| Crystal | Symmetry | Method | Result | measured |
|---|---|---|---|---|
| BSe | R3m | r2SCAN+rVV10 | shear modulus 39.4 GPa; Young's modulus 94.4 GPa; Poisson ratio 0.20; density 4.58 g/cm³; hydrostatic bulk modulus 29.8 GPa; universal anisotropy index 13 | - |
| Sr5Ga6O14 | P21/c | r2SCAN | shear modulus 37 GPa; Young's modulus 100 GPa | - |
| La$_{2}$Rh$_{4}$IrB$_{4}$ | #69 | r2SCAN | shear modulus 94.5 GPa; Young's modulus 244 GPa; Poisson ratio 0.29; density 9.78 g/cm³; hydrostatic bulk modulus 196 GPa; universal anisotropy index 0.13 | - |
| MnPt4 | I4/m | r2SCAN | shear modulus 73.5 GPa; Young's modulus 199 GPa; Poisson ratio 0.35; density 18.4 g/cm³; hydrostatic bulk modulus 227 GPa; universal anisotropy index 0.55 | - |
| V$_{12}$Ni$_{3}$Ga$_{4}$N$_{4}$S | #146 | r2SCAN | shear modulus 131 GPa; Young's modulus 331 GPa | - |
| Y5In | Cmmm | r2SCAN | shear modulus 26.4 GPa; Young's modulus 66.3 GPa; Poisson ratio 0.25; density 5.06 g/cm³; hydrostatic bulk modulus 45.0 GPa; universal anisotropy index 0.52 | - |
| CaAsP | #6 | r2SCAN | shear modulus 36.0 GPa; Young's modulus 88.7 GPa; Poisson ratio 0.23; density 3.71 g/cm³; hydrostatic bulk modulus 53.5 GPa; universal anisotropy index 0.45 | - |
| BiFePtO$_{6}$ | #163 | r2SCAN+U | shear modulus 78.4 GPa; Young's modulus 199 GPa; Poisson ratio 0.27; density 8.75 g/cm³; hydrostatic bulk modulus 138 GPa; universal anisotropy index 0.67 | - |
| W$_{3}$Cr$_{2}$ | #123 | r2SCAN | shear modulus 140 GPa; Young's modulus 362 GPa; Poisson ratio 0.30; density 15.4 g/cm³; hydrostatic bulk modulus 295 GPa; universal anisotropy index 0.16 | - |
| Ba$_{8}$Ca$_{2}$Mg | #12 | r2SCAN | shear modulus 6.2 GPa; Young's modulus 15.5 GPa; Poisson ratio 0.25; density 3.17 g/cm³; hydrostatic bulk modulus 10.2 GPa; universal anisotropy index 1.5 | - |
| La$_{4}$GeSbTe$_{2}$ | #10 | r2SCAN+rVV10 | shear modulus 33 GPa; Young's modulus 84 GPa | - |
| Mn$_{2}$MoSi | #225 | r2SCAN | shear modulus 140 GPa; Young's modulus 361 GPa | - |
| La$_{4}$InSb$_{2}$ | #122 | r2SCAN+rVV10 | shear modulus 27.5 GPa; Young's modulus 70.3 GPa; Poisson ratio 0.28; density 6.59 g/cm³; hydrostatic bulk modulus 52.7 GPa; universal anisotropy index 0.29 | - |
| sodium monouranate | #10 | r2SCAN+rVV10 | shear modulus 30.3 GPa; Young's modulus 74.6 GPa | - |
| V$_{3}$O$_{6}$(AsO$_{4}$) | #115 | r2SCAN+rVV10 | shear modulus 40 GPa; Young's modulus 101 GPa | - |
| paranatrolite (Na$_{2}$Al$_{2}$Si$_{3}$O$_{10}$·3H$_{2}$O) | - | r2SCAN | shear modulus 27.9 GPa; Young's modulus 70.6 GPa; Poisson ratio 0.27; density 2.29 g/cm³; hydrostatic bulk modulus 47.8 GPa; universal anisotropy index 0.99 | Na2Al2Si3O10(H2O)3 (paranatrolite): density = 2.2 g/cm³ (calculated from X-ray cell) |
| lithium aluminate | #92 | r2SCAN | shear modulus 54.7 GPa; Young's modulus 139 GPa; Poisson ratio 0.27; density 2.63 g/cm³; hydrostatic bulk modulus 100 GPa; universal anisotropy index 0.32 | density = 2.56 g/cm³ (γ, theoretical density) |
| Ca$_{3}$Co$_{4}$Ga$_{4}$ | #217 | r2SCAN | shear modulus 40.5 GPa; Young's modulus 103 GPa; Poisson ratio 0.27; density 5.25 g/cm³; hydrostatic bulk modulus 74.8 GPa; universal anisotropy index 0.01 | - |
| Cu$_{3}$Cd$_{2}$Zn | #166 | r2SCAN+rVV10 | shear modulus 42 GPa; Young's modulus 112 GPa | - |
| laurionite-type strontium hydroxide iodide | - | r2SCAN | shear modulus 13.0 GPa; Young's modulus 33.3 GPa; Poisson ratio 0.29; density 4.30 g/cm³; hydrostatic bulk modulus 25.5 GPa; universal anisotropy index 0.50 | - |
| BaAgGa | #198 | r2SCAN | shear modulus 13.5 GPa; Young's modulus 36.5 GPa; Poisson ratio 0.36; density 6.02 g/cm³; hydrostatic bulk modulus 42.3 GPa; universal anisotropy index 0.58 | - |
| Sr$_{8}$GaAl$_{2}$ | #12 | r2SCAN | shear modulus 13.7 GPa; Young's modulus 33.3 GPa; Poisson ratio 0.22; density 3.15 g/cm³; hydrostatic bulk modulus 19.3 GPa; universal anisotropy index 0.67 | - |
| TaMnSi | #189 | r2SCAN | shear modulus 113 GPa; Young's modulus 276 GPa; Poisson ratio 0.23; density 10.4 g/cm³; hydrostatic bulk modulus 170 GPa; universal anisotropy index 1.0 | - |
| Mn$_{3}$Ga | #139 | r2SCAN | shear modulus 50 GPa | - |